Calculated properties

LaCu6As2 (P4/mmm); PET-OMAD-S (machine-learned potential); cell volume 136.5 Å³; number of atoms in the cell 9